First-principles data

| compound | symmetry | functional | R(450 nm) [%] | R(550 nm) [%] | R(633 nm) [%] | R(650 nm) [%] |
|---|---|---|---|---|---|---|
| BaLa2Mg2In2 | #166 | r2SCAN meta-GGA | 58 | 58 | 59 | 58 |
| Ta2S | #129 | r²SCAN+rVV10 | 45 | 50 | 57 | 58 |
| Li6Eu2P5 | I4/mmm | r2SCAN meta-GGA | 33 | 27 | 25 | 25 |
| CrB-type SrGe | - | r2SCAN meta-GGA | 41 | 44 | 36 | 35 |
| Sc6Ru5Pd | #71 | r2SCAN meta-GGA | 38 | 43 | 42 | 42 |
| Nd3Cu4Ge4 | #71 | r2SCAN meta-GGA | 48 | 46 | 45 | 47 |
| Ti2MnCoPt2Ga2 | #115 | r2SCAN meta-GGA | 49 | 50 | 48 | 48 |
| Ca2Ga2Al | C2/m | r2SCAN meta-GGA | 57 | 54 | 54 | 55 |
| CaPdGa4 | #51 | r2SCAN meta-GGA | 68 | 68 | 67 | 67 |
| Y6CoIn2 | #225 | r2SCAN meta-GGA | 42 | 52 | 54 | 53 |
| full-Heusler Ru2CrAl | - | r2SCAN meta-GGA | 63 | 62 | 62 | 62 |
| LaRhGa4 | #63 | r2SCAN meta-GGA | 58 | 60 | 64 | 65 |
| Y5Se5S2 | #12 | r²SCAN+rVV10 | 23 | 19 | 16 | 15 |
| Ca2Ir2ZnGa3 | #8 | r2SCAN meta-GGA | 49 | 56 | 62 | 62 |
| Ca3Pd2Zn2As4 | #164 | r2SCAN meta-GGA | 35 | 35 | 34 | 32 |
| Ba2NiPd | #160 | r²SCAN+rVV10 | 46 | 43 | 44 | 43 |
| CuAl | #8 | r2SCAN meta-GGA | 72 | 70 | 70 | 70 |
| Dy2Ni2In | #65 | r2SCAN meta-GGA | 49 | 52 | 58 | 59 |
| Sr2AgAu3Ga4 | #115 | r2SCAN meta-GGA | 65 | 69 | 68 | 68 |
| MnRhCuZn | #119 | r2SCAN meta-GGA | 61 | 61 | 65 | 64 |
| Rh2IrZn9 | #2 | r2SCAN meta-GGA | 49 | 53 | 55 | 56 |
| Hf5Ru4Cu | #123 | r2SCAN meta-GGA | 45 | 50 | 52 | 52 |
| Sc6Al2CO | #225 | r2SCAN meta-GGA | 54 | 55 | 51 | 50 |
| TiTaMoCo | #216 | r2SCAN meta-GGA | 62 | 59 | 57 | 57 |